First-principles data

## trigonal KDyVCl6 (No. 163)
r2SCAN+U+rVV10 results
volume of the conventional unit cell (Z = 2): 509.9 Å³

## rhombohedral BeCd3SeTe3 (No. 160)
HSE results
volume of the conventional unit cell (hexagonal axes): 736.2 Å³
number of atoms in the cell: 24

## tetragonal Ta3PdZn2 (No. 123)
r2SCAN+D3(BJ)-ATM results
volume of the conventional unit cell (Z = 1): 95.72 Å³

## orthorhombic IrGaAl2 (No. 63)
HSE results
volume of the conventional unit cell (Z = 4): 243.9 Å³

## rhombohedral KLiNb2O6 (No. 155)
GGA-PBEsol results
volume of the conventional unit cell (hexagonal axes): 357.1 Å³
number of formula units Z: 3

## hexagonal Ti2Si (No. 194)
DFT-LDA results
volume of the conventional unit cell: 85.82 Å³
number of formula units Z: 2
volume per atom: 14.30 Å³

## tetragonal SiSe2 (silicon diselenide) (No. 122)
r²SCAN results
volume of the conventional unit cell (Z = 4): 317.3 Å³
volume per atom: 26.44 Å³

## tetragonal CaSiAs2 (No. 122)
r²SCAN results
volume of the conventional unit cell: 386.2 Å³
number of atoms in the cell: 16